DFT results

With DFT (r2SCAN), we obtain for In3PTe3 in Pmn21 a unit cell volume of 469.0 Å³ and a number of formula units Z of 2.
Calculations on SrGa2Al in Pnma with PET-MAD-S 1.6 (machine-learned potential) yield a unit cell volume (Z = 4) of 364.0 Å³ and a volume per atom of 22.75 Å³.
With hybrid DFT (HSE06), we obtain for Cu2CdTiO4 in P2/c a unit cell volume (16 atoms) of 206.4 Å³.
Calculations on HgAu2Se2 in C2/m with r2SCAN+rVV10 yield a unit cell volume (20 atoms) of 529.4 Å³.
With DFT-PBE, we obtain for Au4PbBi in F-43m a unit cell volume of 535.8 Å³ and a number of atoms in the cell of 24.
Calculations on HgMn3S2Te2 in R3m with hybrid DFT (HSE06) (remark: not the ground state) yield a unit cell volume (hexagonal axes, 24 atoms) of 675.0 Å³.
Calculations on ReSSe in P6_3mc with optB88-vdW yield a unit cell volume (Z = 2) of 115.4 Å³.
Calculations on Mg2HgSn2S5 in I4/mmm with PET-OMat-S (machine-learned potential) yield a unit cell volume (Z = 2) of 436.2 Å³ and a volume per atom of 21.81 Å³.
Calculations on rock-salt TiN in Fm-3m with RPBE yield a unit cell volume (Z = 4) of 78.38 Å³ and a volume per atom of 9.797 Å³.
With MACE-MPA-0 (machine-learned potential), we obtain for CrRu5 in Amm2 a unit cell volume of 163.6 Å³ and a number of formula units Z of 2.
With DFT-PBE, we obtain for rutile RuO2 a unit cell volume of 63.58 Å³ and a number of formula units Z of 2.
Calculations on SrRuO3 in I4/mcm with DFT-PBEsol yield a unit cell volume of 238.3 Å³, a number of formula units Z of 4 and a volume per atom of 11.92 Å³.
With DFT (LDA), we obtain for FePtAl2 in P4/mmm a unit cell volume of 49.85 Å³, a number of formula units Z of 1 and a volume per atom of 12.46 Å³.
Calculations on ZrVSiN in R3m with DFT-PBE yield a unit cell volume (hexagonal axes, Z = 3) of 163.8 Å³.
With PET-OMat-S (machine-learned potential), we obtain for CdMn2SiO6 in P-3m1 (remark: not the ground state) a unit cell volume of 114.8 Å³ and a number of formula units Z of 1.
Calculations on InGa4P3As2 in I-4m2 with r2SCAN+SOC yield a unit cell volume of 444.7 Å³, a number of formula units Z of 2 and a volume per atom of 22.24 Å³.